DFT results

[DFT-r2SCAN] RbCrUO6(OH)·H2O (P21/c, #14): mean phonon frequency ⟨ω⟩ for Rb atoms = 65 cm^-1, mean phonon frequency ⟨ω⟩ for Cr atoms = 447 cm^-1, mean phonon frequency ⟨ω⟩ for U atoms = 138 cm^-1, mean phonon frequency ⟨ω⟩ for O atoms = 402 cm^-1, mean phonon frequency ⟨ω⟩ for H atoms = 1655 cm^-1
[r²SCAN+rVV10 with HSE06 band edges] Mg3Te2Se (Cc), N on Se's site (remark: further charges may be stable): full width at half maximum of the emission band at 300 K for electron capture at charge 0 = 0.39 eV
[DFT-r2SCAN] RbPdH2 (Cmcm, #63): VLT (10 nm film) = 87 %, hyperbolic window width = 1.46 eV, average interband dielectric loss factor ε″ over the 800–2500 nm band = 0.04
[r²SCAN with hybrid band edges] a-Mg0.7B0.3O1.15/1L-WS2 interface (remark: a learned potential made the glass; this method failed its lab check): conduction band step from WS2 to Mg0.7B0.3O1.15 = 3.022 eV, valence band step from Mg0.7B0.3O1.15 to WS2 = 1.932 eV
[r²SCAN with HSE06 band edges] BaHf(BO3)2 (R-3c, #167), oxygen self-interstitial, at the chemical potential limit most favorable to the defect (remark: further charges may be stable): E_f(q = +1, EF = E_VBM) = 2.10 eV, E_f(q = 0, EF = E_VBM) = 2.80 eV, E_f(q = -1, EF = E_VBM) = 5.00 eV, E_f(q = -2, EF = E_VBM) = 7.13 eV
[DFT-r2SCAN] BaSrCa2Au (P4/mmm): real dielectric function ε1(633 nm) = -5.5, imaginary dielectric function ε2(633 nm) = 8.1
[DFT-r2SCAN] MgGaF5 (C2221, #20) (remark: signs depend on the cell's orientation): linear electrooptic coefficient r52 (electronic only) = 0.02 pm/V, linear electrooptic coefficient r63 (electronic only) = 0.02 pm/V, linear electrooptic coefficient r41 (electronic only) = 0.02 pm/V
[r²SCAN+rVV10] (1 0 0)-oriented Li2BaGeSe4 surface (I-42m, #121): surface energy γ = 0.54 J m-2
[DFT-r2SCAN] SrPdGeN (P4/nmm, #129): principal component of the electric field gradient at the strontium site = 0.92 ×10²¹ V/m², Sr quadrupolar asymmetry parameter ηQ = 0.00, unsigned quadrupole coupling constant (QCC) of Sr = 6.77 MHz, highest ν_NQR(Sr) = 1.13 MHz, principal component of the electric field gradient at the germanium site = -14.8 ×10²¹ V/m², Ge quadrupolar asymmetry parameter ηQ = 0.00
[r²SCAN+U] LiTiSi2O6 (C2/c): volume = 10.7 Å³/atom
[DD-RSH-CAM] DyPSe3S (P-1, #2), substitutional fluorine on the sulfur site (remark: 4f levels left out): donor level (+/0) above Ev = 1.03 eV, donor level (+/0) below Ec = 1.52 eV, acceptor level (0/-) above Ev = 1.42 eV, acceptor level (0/-) below Ec = 1.13 eV
[DFT-HSE06] LiLa4AuO8 (Cmmm, #65): calculated energy band gap = 3.37 eV
[r²SCAN + SOC] KAg2SbS4 (I-42m, #121) (remark: The undoped crystal's own electrons and holes change the coefficient by 10 μV/K or more up to 10¹⁹ per cm³ at 900 K, and the second set's often at heavier doping and lower temperature too. Those values hang on the gap, and on giving electrons and holes the same relaxation time. r2SCAN usually makes a gap too narrow. HSE06 gives these bands a gap of 1.28 eV): intrinsic carrier concentration ni at T = 300 K = 4.4e+13 cm^-3, intrinsic carrier concentration ni at T = 600 K = 5.2e+16 cm^-3, intrinsic carrier concentration ni at T = 900 K = 7.9e+17 cm^-3
[DFT-r2SCAN] Mg3CoPt12 (P4/mmm, #123): orbital-resolved DOS at EF for Co 3d (eV⁻¹ per Co atom) = 0.65, orbital-resolved DOS at EF for Pt 5d (eV⁻¹ per Pt atom) = 0.83
[DFT-HSE06] yttrium indium oxide (P63cm, #185), indium vacancy: double acceptor level (-/2-) above Ev = 1.74 eV, double acceptor level (-/2-) below Ec = 1.85 eV, triple acceptor level (2-/3-) above Ev = 2.04 eV, triple acceptor level (2-/3-) below Ec = 1.55 eV
[r²SCAN+rVV10] Tl3AcSc2Te6 (C2/m, #12): mean Bader atomic volume of thallium = 32.2 Å3, mean Bader atomic volume of scandium = 12.3 Å3, mean Bader atomic volume of actinium = 26.9 Å3, mean Bader atomic volume of tellurium = 43.2 Å3
[DFT-r2SCAN] Sr3Ge2B6O16 (P-1, #2): formation energy per atom = -2.69 eV atom⁻¹
[DFT-r2SCAN] ZnGa6Al12 (R-3): interband part of Im ε(ω) at a photon energy of 0.5 eV = 292, interband part of Im ε(ω) at a photon energy of 0.75 eV = 173, interband part of Im ε(ω) at a photon energy of 1 eV = 120, interband part of Im ε(ω) at a photon energy of 1.25 eV = 80, interband part of Im ε(ω) at a photon energy of 1.5 eV = 56, interband part of Im ε(ω) at a photon energy of 2 eV = 29
[r²SCAN shifted to the HSE06 gap] Ba8Ni6N7 (C2/c): refractive index n (λ → ∞) = 4.44, clamped-ion dielectric permittivity ε(∞) = 19.7, birefringence in the long-wavelength limit = 2.866, birefringence (λ = 589 nm) = 1.557, photon energy at which the direct absorption coefficient reaches 1 μm⁻¹ = 0.79 eV
[DFT-r2SCAN] Li2RuF6 (P42/mnm): maximum spin moment within an atomic sphere = 1.17 Bohr magnetons, energy of the lowest competing magnetic order relative to the lowest altermagnetic order = -0.7 meV per magnetic atom
[r²SCAN+rVV10] orthorhombic YGe3 (010)/rhombohedral BiI3 (01-12) (remark: this method failed a lab check: work of separation): work of separation = 1.47 J m-2
[MS-PBEl] Hf2AgCu (P4mm, #99): volume = 17.8 Å³/atom
[DFT-HSE06] 4H-SiC (P63mc), Ti on Si's site next to interstitial O: donor level (+/0) above Ev = 0.07 eV, donor level (+/0) below Ec = 3.07 eV, transition level (0/2-) above Ev = 2.57 eV, transition level (0/2-) below Ec = 0.57 eV
[DFT-r2SCAN] Nb2Pd8Ga (Immm): real dielectric function ε1(633 nm) = 7.1, imaginary dielectric function ε2(633 nm) = 34